Computed values

PbSnO3 (space group P4mm, No. 99) / TPSS / volume of the conventional unit cell (5 atoms): 69.27 Å³